First-principles data

CoPt3 (space group Pmm2) by r2SCAN meta-GGA -> formation energy -0.03 eV per atom
Fe7Al3H2 (space group Cmmm) by r2SCAN meta-GGA -> formation energy -0.13 eV per atom
Al2MoO6 (space group P21/c) by r2SCAN meta-GGA -> formation energy -2.74 eV per atom
ScGaN2 (space group R-3m) by SCAN (remark: doubtful: it includes the strain energy of another functional's geometry) -> formation energy -1.16 eV per atom
Y4AuZn (space group P4/mmm) by OFR2 -> formation energy -0.39 eV per atom
LuAu2 (space group P6/mmm) by HSE06 hybrid DFT (remark: doubtful: it includes the strain energy of another functional's geometry) -> formation energy -0.70 eV per atom
Ra3HfSn2O9 (space group P-3m1) by r2SCAN meta-GGA -> formation energy -2.78 eV per atom
MgCu2SiS2TeSe (space group Cc) by PET-OMat-S (machine-learned potential) -> formation energy -0.41 eV per atom
RbCeAlS4 (space group P21/m) by r²SCAN+rVV10 -> formation energy -1.70 eV per atom
CaMgLaWO6 (space group Cm) by DFT-LDA (remark: doubtful: it includes the strain energy of another functional's geometry) -> formation energy -2.96 eV per atom
Sr2NbSnO6 (space group I4/m) by r2SCAN meta-GGA -> formation energy -2.71 eV per atom
La5P4S (space group I4/mmm) by HSE06 hybrid DFT (remark: doubtful: it includes the strain energy of another functional's geometry) -> formation energy -1.95 eV per atom
As2Te3 (space group P21/c) by r²SCAN+D4 -> formation energy 0.02 eV per atom [experimental value: As2Te3 (monoclinic, C2/m): formation enthalpy = -37.7 kJ/mol (298.15 K)]
CoNi5Cu10 (space group Cmmm) by MACE-MPA-0 (machine-learned potential) -> formation energy 0.05 eV per atom
La6CmO12 (space group R-3) by r2SCAN meta-GGA -> formation energy -3.41 eV per atom
HoCrTeO6 (space group P-31c) by r²SCAN+U -> formation energy -2.42 eV per atom
TiTaW4 (space group Cmmm) by optB86b-vdW -> formation energy -0.09 eV per atom
LaYRu (space group P-62m) by r2SCAN meta-GGA -> formation energy -0.21 eV per atom
NaMg2AlS4 (space group I-42m) by DFT (PBEsol) -> formation energy -1.30 eV per atom
Sc5Ti6B10C6 (space group P3m1) by r²SCAN+rVV10 -> formation energy -0.95 eV per atom
Ba2La2Co4O11 (space group Pmmm) by r²SCAN+U -> formation energy -2.30 eV per atom
Na2RhN (space group Immm) by r2SCAN meta-GGA -> formation energy -0.15 eV per atom
RbGeBr3 (space group R3m) by r²SCAN+rVV10 -> formation energy -1.17 eV per atom
Fe4Pd5 (space group I4/mmm) by r2SCAN meta-GGA -> formation energy -0.09 eV per atom
C14H18Br2N2 (space group P1) by r²SCAN+rVV10 -> formation energy -0.14 eV per atom
C40 TaSi2 (space group P6422) by rVV10 -> formation energy -0.34 eV per atom [experimental value: formation enthalpy = -27.9 kcal/mol (298 K)]
Yb2PdPtSb2 (space group Pmn21), 2 + 2 superlattice by HSE06 hybrid DFT -> formation energy -0.95 eV per atom
Gd(NO3)(OH)2 (space group P21) by r²SCAN+rVV10 -> formation energy -1.66 eV per atom
BaMg2O3 (space group Immm) by r2SCAN meta-GGA -> formation energy -2.85 eV per atom
PtGeO3 (space group R-3m) by r2SCAN meta-GGA -> formation energy -0.91 eV per atom
Zr7TiN8 (space group Fm-3m) by r2SCAN meta-GGA -> formation energy -1.92 eV per atom
Ru3Rh2Al5 (space group P2/m) by BEEF-vdW -> formation energy -0.87 eV per atom